Simulation summary

| crystal | space group | theory | result |
|---|---|---|---|
| CaLa2O4 | Fd-3m, No. 227 | SCAN | volume of the unit cell 1036 Å³; number of formula units Z 8 |
| Ra2PmSbO6 | Fm-3m, No. 225 | r²SCAN | volume of the unit cell (Z = 4) 646.0 Å³ |
| Sc2YAl3N6 | C2/m, No. 12 | PET-OMat-S (machine-learned potential) | volume of the unit cell 263.8 Å³; number of formula units Z 2; volume per atom 10.99 Å³ |
| Ag2In2GeS6 | Cc, No. 9 | r2SCAN+rVV10 | volume of the unit cell 1006 Å³; number of formula units Z 4 |
| Ca4SbS2 | Cmcm, No. 63 | r2SCAN+rVV10 | volume of the unit cell (Z = 4) 758.0 Å³; volume per atom 27.07 Å³ |
| Sb4TeSe | P-3m1, No. 164 | GGA-PBEsol | volume of the unit cell 344.5 Å³; number of formula units Z 2 |
| C54-TiSi2 | - | GGA-PBE | volume of the unit cell 341.3 Å³; number of formula units Z 8 |
| Ti3Mo2 | R-3m, No. 166 | r²SCAN | volume of the unit cell (hexagonal axes) 243.0 Å³; number of atoms in the cell 15 |
| CoB | Pnma, No. 62 | optPBE-vdW | volume of the unit cell (8 atoms) 62.62 Å³ |
| antiperovskite Sc3InN | Pm-3m | r²SCAN | volume of the unit cell 88.40 Å³; number of atoms in the cell 5; volume per atom 17.68 Å³ |
| AlGa7P4As4 | P-1, No. 2 | GGA-PBEsol | volume of the unit cell 282.6 Å³; number of formula units Z 1 |
| ZrO2 | Pca21 | GGA-PBE | volume of the unit cell (Z = 4) 138.1 Å³ |
| Hf3TiFe8 | R3m, No. 160 | PET-OMat-S (machine-learned potential) | volume of the unit cell (hexagonal axes) 493.3 Å³; number of formula units Z 3 |
| Sr2PdAgP2 | P-6m2, No. 187 | GGA-PBEsol | volume of the unit cell 132.0 Å³; number of atoms in the cell 6 |
| NiInPaS3 | Cmcm, No. 63 | r²SCAN | volume of the unit cell 545.8 Å³; number of formula units Z 4 |
| Li2PdGe | F-43m, No. 216 | r2SCAN+rVV10 | volume of the unit cell (16 atoms) 216.2 Å³; volume per atom 13.51 Å³ |
| ordered Hf0.5Ti0.5O2 | P-4m2, No. 115 | GGA-PBEsol | volume of the unit cell 61.45 Å³; number of atoms in the cell 6 |
| Sc4TiVNi6 | C2/m, No. 12 | BEEF-vdW | volume of the unit cell (24 atoms) 363.8 Å³; volume per atom 15.16 Å³ |
| InGa3Sb4 | P-43m | PET-MAD-S 1.6 (machine-learned potential) | volume of the unit cell (8 atoms) 243.5 Å³ |
| SnSiGe2 | R3m, No. 160 | GGA-PBEsol | volume of the unit cell (hexagonal axes) 298.0 Å³; number of formula units Z 3 |
| NaFeAs | P4/nmm, No. 129 | LDA | volume of the unit cell 98.63 Å³; number of formula units Z 2 |
| ordered Hg0.4Zn0.6Te | C2, No. 5 | r2SCAN+rVV10 | volume of the unit cell 1221 Å³; number of atoms in the cell 40; volume per atom 30.52 Å³ |
| SnGe | P63mc | r²SCAN | volume of the unit cell 114.5 Å³; number of formula units Z 2 |
| FeB | P-6m2, No. 187 | r²SCAN | volume of the unit cell 16.04 Å³; number of atoms in the cell 2 |
| MgCdTe2 | Fdd2 | GGA-PBEsol | volume of the unit cell (32 atoms) 1081 Å³; volume per atom 33.79 Å³ |
| MgLaPdSi2 | I-4m2, No. 119 | mBEEF | volume of the unit cell (Z = 2) 189.7 Å³; volume per atom 18.97 Å³ |
| TaP | P-6m2, No. 187 | PET-OMAD-S (machine-learned potential) | volume of the unit cell 30.91 Å³; number of atoms in the cell 2; volume per atom 15.46 Å³ |
| Ti4SiBi2 | I4/mcm, No. 140 | r²SCAN | volume of the unit cell (28 atoms) 543.4 Å³; volume per atom 19.41 Å³ |
| CoNiCuPd | Pmm2 | r²SCAN | volume of the unit cell (8 atoms) 96.55 Å³ |
| BiTeO | I4/mmm, No. 139 | PET-OMAD-S (machine-learned potential) | volume of the unit cell (12 atoms) 279.8 Å³; volume per atom 23.31 Å³ |
| SrLuF5 | C2/c, No. 15 | SevenNet-0 (machine-learned potential) | volume of the unit cell 378.8 Å³; number of atoms in the cell 28; volume per atom 13.53 Å³ |
| Li3LuBr6 | C2, No. 5 | r²SCAN | volume of the unit cell 521.4 Å³; number of atoms in the cell 20; volume per atom 26.07 Å³ |